{"compound": "MnGa15Bi8P8", "space_group": "C2, #5", "method": "r²SCAN+rVV10", "total spin moment per formula unit [μB]": 4.03}
{"compound": "SrPd", "space_group": "Cmcm", "method": "r2SCAN", "total spin moment per formula unit [μB]": 0.00}
{"compound": "Ni34Zr3O40", "space_group": "I4/mmm, #139", "method": "r²SCAN+U", "total spin moment per formula unit [μB]": 0.00}
{"compound": "NaCl-type uranium antimonide", "method": "HSE06", "remark": "another spin order may be lower", "total spin moment per formula unit [μB]": 2.97}
{"compound": "GaBr3", "space_group": "P21/c", "method": "r²SCAN+D4", "total spin moment per formula unit [μB]": 0.00}
{"compound": "MgDy2S3", "space_group": "P-3m1", "method": "PBEsol+SOC", "remark": "another spin order may be lower", "total spin moment per formula unit [μB]": 8.80}
{"compound": "LiCaSi2", "space_group": "Pnma", "method": "r²SCAN+rVV10", "total spin moment per formula unit [μB]": 0.00}
{"compound": "Sc2Mn3Fe", "space_group": "P6_3/mmc, #194", "method": "SOGGA", "total spin moment per formula unit [μB]": 1.42}
{"compound": "bismuth tellurochloride (BiTeCl)", "space_group": "P6_3mc, #186", "method": "r²SCAN+D4", "total spin moment per formula unit [μB]": 0.00}
{"compound": "Si3B10C", "space_group": "Cm, #8", "method": "r2SCAN", "total spin moment per formula unit [μB]": 0.00}
{"compound": "SrTlVO4", "space_group": "P2_12_12_1, #19", "method": "r2SCAN", "total spin moment per formula unit [μB]": 0.00}
{"compound": "CaAuGa", "space_group": "Pnma, #62", "method": "r2SCAN", "total spin moment per formula unit [μB]": 0.00}
{"compound": "L12 Fe3Ge", "method": "WC", "total spin moment per formula unit [μB]": 6.33}
{"compound": "ErSi", "space_group": "Cmcm", "method": "optB86b-vdW", "remark": "4f moments left out", "total spin moment per formula unit [μB]": 0.00}
{"compound": "Ni19FeO20", "space_group": "P-1, #2", "method": "r²SCAN+U", "total spin moment per formula unit [μB]": 0.00}
{"compound": "LiGdCl4", "space_group": "I4_1/a, #88", "method": "r2SCAN", "remark": "the magnetic order is undecided", "total spin moment per formula unit [μB]": 7.00}